| compound | space group | functional | remark | result |
|---|---|---|---|---|
| NbN | Fm-3m | optB86b-vdW | - | conventional cell volume (Z = 4) 85.52 Å³; volume per atom 10.69 Å³ |
| niobium silicide Nb5Si3 | I4/mcm | r2SCAN | - | unit cell volume (32 atoms) 515.5 Å³; volume per atom 16.11 Å³ |
| strontium lutetium tantalum oxide Sr2LuTaO6 | I4/m | r2SCANh | - | cell volume 274.6 Å³; number of formula units Z 2; volume per atom 13.73 Å³ |
| magnesium gold phosphide MgAuP | P6_3/mmc | PET-OMat-S (machine-learned potential) | - | unit cell volume 112.0 Å³; number of formula units Z 2; volume per atom 18.66 Å³ |
| IrPdSi2 | Pmc21 | r2SCAN | - | unit-cell volume (8 atoms) 116.1 Å³ |
| zinc-blende HgSe | - | LDA | - | volume of the conventional unit cell (8 atoms) 225.2 Å³ |
| bismuth tantalum selenide BiTaSe4 | Cmmm | MACE-MPA-0 (machine-learned potential) | - | volume of the unit cell 341.1 Å³; number of atoms in the cell 12 |
| cadmium zinc oxide CdZnO2 | Cm | MACE-MPA-0 (machine-learned potential) | - | cell volume 116.7 Å³; number of formula units Z 2 |
| Ti2Nb4Mo8AlAg | C2/m | MACE-MPA-0 (machine-learned potential) | - | volume of the unit cell (32 atoms) 530.4 Å³; volume per atom 16.58 Å³ |
| LuNbS4 | P2/c | PBEsol | - | unit cell volume 244.4 Å³; number of formula units Z 2 |
| silver magnesium gallium sulfide AgMg2GaS4 | Pmn2_1 | r2SCAN | - | volume of the unit cell 353.8 Å³; number of formula units Z 2; volume per atom 22.11 Å³ |
| Zr2VMo | Fm-3m | PBEsol | not the ground state | unit-cell volume 289.5 Å³; number of atoms in the cell 16; volume per atom 18.10 Å³ |